Computed values

## stumpflite (PtSb)
PET-MAD-S 1.6 (machine-learned potential) results
volume of the unit cell: 83.65 Å³
number of atoms in the cell: 4
volume per atom: 20.91 Å³

## rhombohedral scandium gallium aluminum oxide ScGa₂AlO₆ [R3̄, #148]
HSE06 hybrid DFT results
volume of the conventional unit cell (hexagonal axes): 306.4 Å³
number of formula units Z: 3

## rhombohedral potassium actinium sulfide KAcS₂ [R3̄m, #166]
r2SCAN+rVV10 results
unit cell volume (hexagonal axes, 12 atoms): 368.0 Å³
volume per atom: 30.67 Å³

## ZrVO3 [R-3]
r2SCAN+U results
unit-cell volume (hexagonal axes): 358.5 Å³
number of formula units Z: 6
volume per atom: 11.95 Å³

## sphalerite-type CuF
MS2 results
volume of the conventional unit cell: 110.0 Å³
number of formula units Z: 4

## BeZnSi2Sb3P [P1]
r2SCAN meta-GGA results
volume of the conventional unit cell (Z = 1): 189.3 Å³

## orthorhombic C₆H₁₀N₂O₄ [Ibam, #72]
r2SCAN+D3(BJ) results
cell volume (Z = 4): 683.6 Å³
volume per atom: 7.768 Å³

## tetragonal Ti₂V₂GeSi [P4mm, #99]
DFT (PBEsol) results
cell volume V: 86.13 Å³
number of formula units Z: 1

## orthorhombic CaAlBS₄ [Ama2, #40]
r2SCAN meta-GGA results
volume of the conventional unit cell (28 atoms): 557.5 Å³

## tetragonal Ca-Zr-Pt compound CaZrPt₆ [P4/mmm, #123]
DFT (PBE) results
volume of the conventional unit cell (Z = 1): 134.8 Å³
volume per atom: 16.85 Å³

## trigonal BaCoIO₆ [P312, #149]
r2SCAN+U results
unit cell volume: 129.2 Å³
number of atoms in the cell: 9

## Ti6PdAl3 [P21/m]
r2SCAN meta-GGA results
volume of the conventional unit cell: 325.0 Å³
number of atoms in the cell: 20